DFT results

Compound & Space group & Functional & Result & measured \\
\hline
triclinic C$_{5}$H$_{11}$Cl$_{2}$NO$_{2}$PtS & P1 & r²SCAN+rVV10 & E$_{hull}$ 162 meV per atom; E$_{coh}$ 4.21 eV/atom; theoretical density 2.81 g cm⁻³; SOC-corrected formation energy -0.445 eV/atom & - \\
monoclinic ClMnO & P2$_{1}$/m & r²SCAN+U+rVV10 & E$_{hull}$ 61 meV per atom; theoretical density 3.55 g cm⁻³ & - \\
monoclinic O$_{7}$P$_{2}$Ti & P2$_{1}$ & DFT-r2SCAN & E$_{hull}$ 10 meV per atom; E$_{coh}$ 5.81 eV/atom; theoretical density 2.81 g cm⁻³ & O7P2Ti (cubic, Pa-3): density = 3.106 g/cm³ (x-ray data) \\
monoclinic Ag$_{2}$Cs$_{2}$F$_{6}$Pb & C2/m & DFT-r2SCAN & E$_{hull}$ 69 meV per atom; E$_{coh}$ 3.51 eV/atom; theoretical density 5.70 g cm⁻³; SOC-corrected formation energy -2.092 eV/atom & - \\
triclinic AgCu$_{2}$F$_{8}$Si & P$\bar{1}$ & r²SCAN+U & E$_{hull}$ 94 meV per atom; theoretical density 4.64 g cm⁻³ & - \\
LaAlO3 & P-1 & DFT-r2SCAN & E$_{hull}$ 122 meV per atom; E$_{coh}$ 6.70 eV/atom; theoretical density 5.13 g cm⁻³ & LaAlO3 (pseudocubic perovskite, R-3c): density = 6.51 g/cm³ (single crystal, 298 K) \\
orthorhombic F$_{6}$Na$_{2}$Pu & Immm & DFT-r2SCAN & E$_{hull}$ 7 meV per atom; E$_{coh}$ 4.73 eV/atom; theoretical density 5.50 g cm⁻³; SOC-corrected formation energy -3.555 eV/atom & - \\
AuRhS2 & R-3m & DFT-r2SCAN & E$_{hull}$ 0.0 meV per atom; E$_{coh}$ 4.20 eV/atom; theoretical density 7.96 g cm⁻³; SOC-corrected formation energy -0.497 eV/atom & - \\
orthorhombic CmWN$_{3}$ & Ama2 & DFT-r2SCAN & E$_{hull}$ 19 meV per atom; E$_{coh}$ 6.30 eV/atom; theoretical density 10.11 g cm⁻³; M$_{tot}$ 0.00 μB per formula unit; SOC-corrected formation energy -1.055 eV/atom & - \\
rhombohedral AgB$_{2}$Cl$_{8}$Tl & R$\bar{3}$ & r²SCAN+rVV10 & E$_{hull}$ 4 meV per atom; E$_{coh}$ 3.49 eV/atom; theoretical density 3.82 g cm⁻³; SOC-corrected formation energy -1.092 eV/atom & - \\
Np2OCl8 & Immm & r²SCAN+rVV10 & E$_{hull}$ 74 meV per atom; E$_{coh}$ 4.10 eV/atom; theoretical density 3.70 g cm⁻³; SOC-corrected formation energy -2.011 eV/atom & - \\
triclinic C$_{14}$H$_{12}$N$_{2}$O & P$\bar{1}$ & r²SCAN+rVV10 & E$_{hull}$ 208 meV per atom; E$_{coh}$ 5.17 eV/atom; theoretical density 1.42 g cm⁻³ & - \\
rhombohedral HfNa$_{3}$S$_{8}$Y$_{3}$ & R$\bar{3}$m & DFT-r2SCAN & E$_{hull}$ 0.0 meV per atom; E$_{coh}$ 5.12 eV/atom; theoretical density 3.61 g cm⁻³; SOC-corrected formation energy -2.078 eV/atom & - \\
monoclinic BaF$_{7}$GaZn & P2$_{1}$/c & DFT-r2SCAN & E$_{hull}$ 0.0 meV per atom; E$_{coh}$ 4.50 eV/atom; theoretical density 5.14 g cm⁻³ & - \\
MgFeCrO4 & P4122 & r²SCAN+U & E$_{hull}$ 18 meV per atom; theoretical density 4.39 g cm⁻³ & - \\
orthorhombic Al$_{2}$CoO$_{8}$Te & Cmmm & r²SCAN+U & E$_{hull}$ 76 meV per atom; theoretical density 5.41 g cm⁻³; SOC-corrected formation energy -2.032 eV/atom & - \\